Calculated properties

Task: estimate the OFR2 result for Ag2InAlS2Se2 (C2).
Answer: volume 24.0 Å³ per atom

Task: estimate the r²SCAN with spin–orbit coupling result for VTaSi (P-62m, #189).
Answer: magnetic anisotropy constant -4.01 MJ/m³, magnetic anisotropy energy -1.1 meV per magnetic atom and spin magnetisation 0.33 T

Q: What does r²SCAN give for HfPdF6 (Fm-3m, #225)?
A: The bulk modulus is 83 GPa.

Task: estimate the r²SCAN result for GaCuTi4C2 (P-6m2, #187).
Answer: plasma frequency 3.42 eV, rms Fermi velocity 3.40 ×10⁵ m/s, resistivity times mean free path 15.8 ×10⁻¹⁶ Ω m², lowest plasma frequency 2.10 eV, highest plasma frequency 3.91 eV and resistivity times mean free path along best axis 12.5 ×10⁻¹⁶ Ω m²

Task: estimate the r²SCAN result for AlCaAsO (P63mc, #186) (at 300 kelvin).
Answer: median free path (heat carriers) 34 nm, median speed (heat carriers) 3.0 km/s and median lifetime (heat carriers) 11 ps

Q: What does HSE12s give for PtSn2NbSe8 (P2/m, #10) (lattice fixed to that of NbSn2PtS8)?
A: The density of states within about 0.4 eV of the Fermi level is 0.229 states/eV per atom.

Q: What does r²SCAN give for YbAl3CmO7 (Cmm2, #35)?
A: The formation energy with spin-orbit coupling is -3.335 eV/atom.

Task: estimate the r²SCAN+U result for CaPuV2O8 (I-4m2).
Answer: energy of formation -2.95 eV per atom

Q: What does r²SCAN with spin–orbit coupling give for SnCuBiS4 (Imma, #74) (remark: The undoped crystal's own electrons and holes change the coefficient by 10 μV/K or more up to 10²⁰ per cm³ at 300 K, up to 10²⁰ at 600 K and up to 10²¹ at 900 K, and the second set's often at heavier doping and lower temperature too. Those values, of which some even have their sign reversed, hang on the overlap, and on giving electrons and holes the same relaxation time. r2SCAN can close a real gap. HSE06 gives these bands a gap of 0.29 eV)?
A: The undoped conductivity over relaxation time (c, 300 K) is 2.5 ×10¹⁸ per Ω m s, the undoped conductivity over relaxation time (c, 600 K) is 6.6 ×10¹⁸ per Ω m s and the undoped conductivity over relaxation time (c, 900 K) is 12 ×10¹⁸ per Ω m s.

Q: What does r²SCAN give for HfSrP2 (R-3m, #166)?
A: The elastic constant (C11) is 154 GPa, the elastic constant (C12) is 39.0 GPa, the elastic constant (C13) is 51.4 GPa, the elastic constant (C33) is 155 GPa, the elastic constant (C44) is 69.3 GPa and the elastic constant (C14) is 22.2 GPa.

Task: estimate the HSE result for Be2Hf (P6/mmm, #191).
Answer: volume 13.1 Å³ per atom

Q: What does r²SCAN give for TiZnN2 (P3m1, #156)?
A: The electronic permittivity is 10.7, the ionic permittivity is 190, the refractive index is 3.28, the birefringence is 0.494, the reflectance below the gap is 0.283 and the electronic polarisability is 7.72 Å³ per formula unit.

Q: What does HSE06 with spin-orbit coupling where it matters, averaged at 300 K give for ZnGeAsP (Cc, #9) (carriers: both)?
A: The mean hole mass in HSE06 is 0.38 mₑ.

Task: estimate the r²SCAN result for YCoSi2 (Cmcm).
Answer: energy of formation -0.75 eV per atom

Task: estimate the r²SCAN result for GaSnRbF6 (P1, #1) (remark: doubtful).
Answer: computed band gap 4.94 eV

Q: What does HSE give for PuSc2YO8 (Cmmm, #65)?
A: The computed band gap is 2.67 eV.

Task: estimate the r²SCAN result for zinc-blende MgSe (F-43m).
Answer: band gap's slope at 300 K (by thermal expansion) -0.08 meV/K, band gap's zero point shift (by thermal expansion) -26 meV and band gap's shift at 300 K (by thermal expansion) -34 meV

Q: What does r²SCAN give for AgLi2P4O12 (P-1, #2)?
A: The nearest neighbours (P–O) is 1.47 Å, the nearest neighbours (Li–O) is 1.94 Å and the nearest neighbours (Ag–O) is 2.11 Å.

Q: What does r²SCAN shifted to the HSE06 gap give for CuK2Cl2F2 (Cmce, #64)?
A: The onset of direct absorption at 1 per μm is 4.22 eV, the computed onset above band gap is 0.33 eV, the onset of direct absorption at 10 per μm is 4.25 eV, the direct absorption at 589 nm is 0.00 per μm and the efficiency of an ideal solar cell 0.5 μm thick by direct absorption is 0.0 %.

Q: What does r²SCAN+U+rVV10 give for C2H18MnN2O12S2 (P-1)?
A: The field gradient Vzz (N) is 2.67 ×10²¹ V/m², the field gradient's asymmetry (N) is 0.29, the quadrupole coupling size (N) is 1.32 MHz, the highest NQR line (N) is 1.09 MHz, the field gradient Vzz (Mn) is -1.23 ×10²¹ V/m² and the field gradient's asymmetry (Mn) is 0.93.

Task: estimate the r²SCAN+rVV10 result for AgGeTeS (Cm, #8).
Answer: field gradient Vzz (Ag) 8.67 ×10²¹ V/m², field gradient's asymmetry (Ag) 0.43, field gradient Vzz (Ge) -10.7 ×10²¹ V/m², field gradient's asymmetry (Ge) 0.01, quadrupole coupling size (Ge) 50.9 MHz and highest NQR line (Ge) 8.48 MHz

Q: What does r²SCAN give for ZrAu (P4/mmm)?
A: The computed band gap with spin-orbit coupling is 0.00 eV.

Q: What does r²SCAN give for MgZrIn2 (Cmmm)?
A: The permittivity at 633 nm (ε1) is 2.9 and the permittivity at 633 nm (ε2) is 22.

Task: estimate the spin-polarised G0W0@HSE06 (with r²SCAN+U's spin-orbit coupling added) result for NiAsO3 (R3, #146) (start: HSE06).
Answer: band gap by G0W0 from HSE06 with spin-orbit coupling 4.01 eV, splitting of the conduction edge between the spins by G0W0 from HSE06 with spin-orbit coupling 0.00 eV and margin from the conduction edge up to the lowest empty d level by G0W0 from HSE06 with spin-orbit coupling 0.54 eV

Q: What does r²SCAN give for TaGaO4 (Pnc2, #30) (remark: signs depend on the cell's orientation)?
A: The second-harmonic coefficient (d33) is -2.32 pm/V, the second-harmonic coefficient (d31) is -0.34 pm/V and the second-harmonic coefficient (d32) is -0.07 pm/V.

Task: estimate the r²SCAN+rVV10 result for a (11-1)-oriented surface of HgCu2SiTe3Se (Cm, #8).
Answer: surface energy 0.49 J/m²

Q: What does GGA-PBEsol give for GeSi3 (P3m1) (at 8 GPa)?
A: The lowest optical phonon at the zone centre (negative if imaginary) is 60.85 cm⁻¹.

Q: What does r²SCAN+rVV10 give for Ag2F(01-11) [P-3m1] on a Cr3Si(110) [Pm-3n] substrate?
A: The work of separation is 3.14 J/m², the shortest distance across is 1.87 Å and the contact potential is 0.536 eV.

Q: What does r²SCAN give for In6CuSr (P4/mmm, #123)?
A: The reflectance (450 nm) is 70 %, the reflectance (550 nm) is 64 %, the reflectance (633 nm) is 66 % and the reflectance (650 nm) is 67 %.

Q: What does AM05 give for WHfSi (Pnma, #62)?
A: The energy of formation is -0.69 eV per atom.

Q: What does r²SCAN+rVV10 with HSE06 band edges give for Mg on Zn's site in Mg2CdZnSe4 (I-42m) (in the growth that favours it most)?
A: The formation energy with Fermi level at valence band top (charge +2) is 0.72 eV and the formation energy with Fermi level at valence band top (charge 0) is -0.01 eV.

Q: What does r²SCAN give for Al5Au3La2 (Ibam, #72)?
A: The nearest neighbours (Au–Al) is 2.54 Å and the nearest neighbours (La–Al) is 3.25 Å.